Calculated properties

[r2SCAN] Ru₅Ta₆Ti in Cmmm, orthorhombic: principal component of the electric field gradient at the titanium site = -0.69 ×10²¹ V/m², asymmetry parameter η of the Ti EFG tensor = 0.05, magnitude of the Ti quadrupole coupling constant = 4.13 MHz, highest ν_NQR(Ti) = 0.886 MHz
[r2SCAN] In₃Gd₅O in I4/mcm, tetragonal: principal component of the electric field gradient at the oxygen site = -0.04 ×10²¹ V/m², asymmetry parameter η of the O EFG tensor = 0.37, magnitude of the O quadrupole coupling constant = 0.026 MHz, highest ν_NQR(O) = 0.008 MHz
[r2SCAN+rVV10] CaN2I2 in C2/m: principal component of the electric field gradient at the calcium site = 0.122 ×10²¹ V/m², asymmetry parameter η of the Ca EFG tensor = 0.17, magnitude of the Ca quadrupole coupling constant = 0.120 MHz, highest ν_NQR(Ca) = 0.026 MHz, principal component of the electric field gradient at the nitrogen site = -11.5 ×10²¹ V/m², asymmetry parameter η of the N EFG tensor = 0.00
[r2SCAN] Ni₂WSi₃ in Pmc2₁, orthorhombic: principal component of the electric field gradient at the tungsten site = -6.65 ×10²¹ V/m², asymmetry parameter η of the W EFG tensor = 0.99
[r2SCAN] AgCaSrSi₃ in Fmmm, orthorhombic: principal component of the electric field gradient at the strontium site = 0.88 ×10²¹ V/m², asymmetry parameter η of the Sr EFG tensor = 0.11, magnitude of the Sr quadrupole coupling constant = 6.49 MHz, highest ν_NQR(Sr) = 1.08 MHz, principal component of the electric field gradient at the calcium site = -0.17 ×10²¹ V/m², asymmetry parameter η of the Ca EFG tensor = 0.20
[r2SCAN] CuAu-ordered AlGaN₂ in P4̄m2, tetragonal: principal component of the electric field gradient at the gallium site = -1.01 ×10²¹ V/m², asymmetry parameter η of the Ga EFG tensor = 0.00, magnitude of the Ga quadrupole coupling constant = 4.17 MHz, highest ν_NQR(Ga) = 2.09 MHz, principal component of the electric field gradient at the aluminum site = 0.45 ×10²¹ V/m², asymmetry parameter η of the Al EFG tensor = 0.00
[r2SCAN] LaRu2GeAs in I4mm: principal component of the electric field gradient at the arsenic site = 7.97 ×10²¹ V/m², asymmetry parameter η of the As EFG tensor = 0.00, magnitude of the As quadrupole coupling constant = 59.9 MHz, highest ν_NQR(As) = 30.0 MHz
[r2SCAN+U] CrScCa₂O₆ in P2₁/c, monoclinic: principal component of the electric field gradient at the calcium site = -2.26 ×10²¹ V/m², asymmetry parameter η of the Ca EFG tensor = 0.23, magnitude of the Ca quadrupole coupling constant = 2.23 MHz, highest ν_NQR(Ca) = 0.476 MHz, principal component of the electric field gradient at the scandium site = 2.77 ×10²¹ V/m², asymmetry parameter η of the Sc EFG tensor = 0.32
[r2SCAN] AlVIr₂ in P4/mmm, tetragonal: principal component of the electric field gradient at the vanadium site = 0.70 ×10²¹ V/m², asymmetry parameter η of the V EFG tensor = 0.35, magnitude of the V quadrupole coupling constant = 0.881 MHz, highest ν_NQR(V) = 0.186 MHz, principal component of the electric field gradient at the aluminum site = -0.49 ×10²¹ V/m², asymmetry parameter η of the Al EFG tensor = 0.02
[r2SCAN] Pt₈Ru₂Ni in C2/m, monoclinic: principal component of the electric field gradient at the nickel site = 4.89 ×10²¹ V/m², asymmetry parameter η of the Ni EFG tensor = 0.55, magnitude of the Ni quadrupole coupling constant = 19.1 MHz, highest ν_NQR(Ni) = 10.0 MHz, asymmetry parameter η of the Ru EFG tensor = 0.67
[r2SCAN] SrCa8Ir2 in C2/m: principal component of the electric field gradient at the strontium site = -1.15 ×10²¹ V/m², asymmetry parameter η of the Sr EFG tensor = 0.92, magnitude of the Sr quadrupole coupling constant = 8.46 MHz, highest ν_NQR(Sr) = 1.31 MHz
[r2SCAN+rVV10] Pd₂Sr₂Sb in C2/c, monoclinic: principal component of the electric field gradient at the strontium site = 4.65 ×10²¹ V/m², asymmetry parameter η of the Sr EFG tensor = 0.66, magnitude of the Sr quadrupole coupling constant = 34.3 MHz, highest ν_NQR(Sr) = 5.51 MHz, principal component of the electric field gradient at the palladium site = 15.7 ×10²¹ V/m², asymmetry parameter η of the Pd EFG tensor = 0.37